{"formula": "Ca2CdZn3Te6", "sg": "P3m1", "xc": "DFT-r2SCAN", "volume of the conventional unit cell [Å³]": 410.0, "number of atoms in the cell": 12, "volume per atom [Å³]": 34.17}
{"formula": "D8m pentamolybdenum trisilicide", "xc": "vdW-DF-cx", "unit cell volume [Å³]": 452.8, "number of atoms in the cell": 32, "volume per atom [Å³]": 14.15}
{"formula": "trigonal selenium", "xc": "HSE06+D3(BJ)", "unit cell volume [Å³]": 75.26, "number of atoms in the cell": 3}
{"formula": "Al₄BiLa₃O₁₂", "sg": "Im3̄m", "xc": "DFT-PBEsol", "conventional cell volume (Z = 2) [Å³]": 427.6}
{"formula": "NdLaTe₃", "sg": "Pnma", "xc": "r²SCAN+rVV10", "volume of the conventional unit cell [Å³]": 665.8, "number of formula units Z": 4}
{"formula": "PbGeC2", "sg": "P-4m2", "xc": "PET-OMat-S (machine-learned potential)", "conventional cell volume [Å³]": 61.06, "number of formula units Z": 1}
{"formula": "alpha-ferrous sulfate", "sg": "Cmcm", "xc": "r²SCAN+U", "unit cell volume [Å³]": 279.1, "number of formula units Z": 4}
{"formula": "InRhSc₄", "sg": "P4/mmm", "xc": "r²SCAN+D3(BJ)", "cell volume [Å³]": 125.0, "number of atoms in the cell": 6}
{"formula": "W₁₂In₁₁CuO₄₈", "sg": "Fmmm", "xc": "r²SCAN+U", "unit cell volume (Z = 4) [Å³]": 3482, "volume per atom [Å³]": 12.09}
{"formula": "Cu₉TiPt₂", "sg": "P4/mmm", "xc": "PW91", "unit cell volume (12 atoms) [Å³]": 155.3, "volume per atom [Å³]": 12.94}
{"formula": "Sc₂SiSe", "sg": "Cmcm", "xc": "DFT-r2SCAN", "cell volume V (Z = 4) [Å³]": 306.8, "volume per atom [Å³]": 19.18}
{"formula": "Cd4SSe3", "sg": "Cm", "xc": "DFT-r2SCAN", "unit cell volume [Å³]": 447.4, "number of atoms in the cell": 16}
{"formula": "L10 PdNi", "xc": "DFT-r2SCAN", "conventional cell volume (2 atoms) [Å³]": 25.80}
{"formula": "cubic boron nitride", "xc": "r²SCAN, at 300 K with vibrations", "volume of the conventional unit cell [Å³]": 47.60, "number of atoms in the cell": 8}
{"formula": "PtPd₃Tl₂S₆", "sg": "P3̄m1", "xc": "DFT-r2SCAN", "unit cell volume [Å³]": 265.0, "number of atoms in the cell": 12}
{"formula": "Cu2InAlS4", "sg": "I-4", "xc": "DFT-HSE06", "volume of the conventional unit cell [Å³]": 321.1, "number of formula units Z": 2}